r2SCAN predicts that La2Pd9Au (P4/mmm) has a Fermi-level density of states g(EF) in the presence of SOC of 0.59 per eV per atom.
r2SCAN predicts that Ba2Pt5B4 (C2/m) has a Fermi-level density of states g(EF) in the presence of SOC of 0.20 per eV per atom.
r2SCAN gives Eu3SbO6 (R-3) a Fermi-level density of states g(EF) in the presence of SOC of 1.40 per eV per atom.
r2SCAN gives PdAuZn6 (C2/m) a Fermi-level density of states g(EF) in the presence of SOC of 0.23 per eV per atom.
r2SCAN gives WMnCo (Imma) a Fermi-level density of states g(EF) in the presence of SOC of 0.56 per eV per atom and a spin-orbit-corrected cohesive energy E_coh of 5.08 eV per atom.
r2SCAN predicts that V2W2Al (C2/m) has a Fermi-level density of states g(EF) in the presence of SOC of 0.58 per eV per atom and a spin-orbit-corrected cohesive energy E_coh of 5.71 eV per atom.
r2SCAN gives Ca3NpHf2N6 (C2/m) a Fermi-level density of states g(EF) in the presence of SOC of 0.10 per eV per atom.
r2SCAN gives Ca2TiPt4Si3 (P-4m2) a Fermi-level density of states g(EF) in the presence of SOC of 0.67 per eV per atom and a spin-orbit-corrected cohesive energy E_coh of 5.35 eV per atom.
r2SCAN predicts that Ba8Pt3Si43 (R32) has a Fermi-level density of states g(EF) in the presence of SOC of 0.23 per eV per atom.
r2SCAN gives Gd2CI (P63/mmc) a Fermi-level density of states g(EF) in the presence of SOC of 0.26 per eV per atom.
r2SCAN gives Ca3Ga2Sn2 (C2/m) a Fermi-level density of states g(EF) in the presence of SOC of 0.30 per eV per atom.
r2SCAN predicts that Hf2TcIr (Fm-3m) has a Fermi-level density of states g(EF) in the presence of SOC of 0.13 per eV per atom.